## substitutional P at the SiO₂/Si(111) interface, Si site, abrupt interface model, 1.95 × 10¹⁴ atoms per square centimeter
HSE06 results
remark: includes band bending; an idealized interface; this method failed its lab check
upward shift of the SiO₂ band edges relative to silicon caused by the dopant: -0.68 eV